1. TiVC2 (R-3m, rhombohedral): PBEsol with the coupling to phonons electronic heat capacity coefficient γel 5.29 mJ/(mol K²)